Simulation summary

Q: What does r2SCAN give for Mg2Cd3Te5 (space group I-4m2) (+1.6% uniaxial strain along [100])?
A: The static relative permittivity is 9.

Q: What does r2SCAN and r2SCAN+rVV10 give for Cd2 Se1 Te1 (space group P3m1)?
A: The static relative permittivity is 10.